Simulation summary

Within r2SCAN+U, Co(VO)2(PO4)2 in #14 is found to have a distance to the convex hull of 0.0 meV per atom and a volumetric mass density of 3.72 g/cm³.
Ti3NbAl2 in #164 was studied in r2SCAN, where its N(EF) equals 0.98 per eV per atom.
Within r2SCAN+U+rVV10, CuF2·2H2O in #12 is found to have a F 2p PDOS per atom integrated over occupied states of 5.7 and a normalized first moment of the occupied F 2p projected density of states about the VBM of -2.51 eV.
Within r2SCAN, Sc4GeC2 in #63 is found to have a Sc-3d N(EF) per eV per Sc atom of 0.27, a Ge-4s N(EF) per eV per Ge atom of 0.011, a Ge-4p N(EF) per eV per Ge atom of 0.20 and a C-2p N(EF) per eV per C atom of 0.088.